Calculated properties

At the DFT (LDA) level, zinc-blende CdS in F-43m (+2.4% uniaxial strain along [111], other dimensions held) (remark: doubtful) shows a relative permittivity ε_r (electronic contribution, averaged over directions) of 6.702 and a mean long-wavelength refractive index of 2.589. As measured, unstrained CdS (hawleyite, F-43m) has a refractive index of 2.5 (at 589 nm). As measured, unstrained CdS (zincblende, F-43m) has an electronic permittivity of 5.27.
At the DFT (PBEsol) level, ZrPbO4 in I41/a shows a relative permittivity ε_r (electronic contribution, averaged over directions) of 6.954 and a mean long-wavelength refractive index of 2.637.
At the GAM level, CsSrCO3F in P-6m2 (+0.75% isotropic strain within the (11-20) plane) shows a relative permittivity ε_r (electronic contribution, averaged over directions) of 2.491 and a mean long-wavelength refractive index of 1.578.
At the AK13 level, Cu2CdSiS4 in I-42m shows a relative permittivity ε_r (electronic contribution, averaged over directions) of 6.031 and a mean long-wavelength refractive index of 2.456.
According to AM05, Rb5AgSOTe in P4mm has a relative permittivity ε_r (electronic contribution, averaged over directions) of 3.296 and a mean long-wavelength refractive index of 1.815.
At the DFT (r2SCAN) level, CsNaPdH2 in I4mm (+1.5% biaxial strain in the (001) plane, other dimensions held) (remark: doubtful) shows a relative permittivity ε_r (electronic contribution, averaged over directions) of 6.290 and a mean long-wavelength refractive index of 2.508.
According to r2SCAN+D4, Na2TeSOF4 in Cm has a relative permittivity ε_r (electronic contribution, averaged over directions) of 2.488 and a mean long-wavelength refractive index of 1.577.
At the DFT (PBEsol) level, BaSnSSe in Pmm2 (remark: doubtful) shows a relative permittivity ε_r (electronic contribution, averaged over directions) of 12.34 and a mean long-wavelength refractive index of 3.513.
According to AM05, SrO2 in Cmcm ((001) plane strained biaxially by +2%, remaining dimensions unchanged) has a relative permittivity ε_r (electronic contribution, averaged over directions) of 2.763 and a mean long-wavelength refractive index of 1.662.
According to DFT (r2SCAN), AgZn2AlO4 in I-42m (remark: doubtful) has a relative permittivity ε_r (electronic contribution, averaged over directions) of 4.168 and a mean long-wavelength refractive index of 2.042.
According to DFT (r2SCAN), NaLiLaYTe4 in P2/m has a relative permittivity ε_r (electronic contribution, averaged over directions) of 6.807 and a mean long-wavelength refractive index of 2.609.